DFT results

Task: estimate the r²SCAN result for HfO2 (P42/nmc).
Answer: volume of the conventional unit cell 66.56 Å³ and number of formula units Z 2

Q: What does PET-MAD-S 1.6 (machine-learned potential) give for In2GaAlN4 (I-42m)?
A: The volume of the conventional unit cell is 209.1 Å³ and the number of formula units Z is 2.

Task: estimate the r²SCAN result for MnIr3C (Pm-3m).
Answer: volume of the conventional unit cell (5 atoms) 67.00 Å³ and volume per atom 13.40 Å³

Task: estimate the r²SCAN result for chalcopyrite CuInS2 (I-42d).
Answer: volume of the conventional unit cell 338.6 Å³ and number of atoms in the cell 16